DFT results

r2SCAN run on SrPtIn2 intermetallic in Cmcm finished: Cv(50 K) = 52.4 J/(mol K), Cv(100 K) = 82.8 J/(mol K), Cv(200 K) = 95.2 J/(mol K), Cv(298 K) = 97.6 J/(mol K), Cv(600 K) = 99.2 J/(mol K), Cv(1000 K) = 99.6 J/(mol K)
r2SCAN run on lithium magnesium rhenium nitride LiMg2ReN4 in Pmn21 finished: Cv(50 K) = 15.2 J/(mol K), Cv(100 K) = 48.0 J/(mol K), Cv(200 K) = 106.4 J/(mol K), Cv(298 K) = 140.0 J/(mol K), Cv(600 K) = 179.2 J/(mol K), Cv(1000 K) = 192.0 J/(mol K)